Calculated properties

PdNbI₆ in C2/m was studied in r2SCAN+rVV10, where its average electron effective mass equals 0.97 m_e.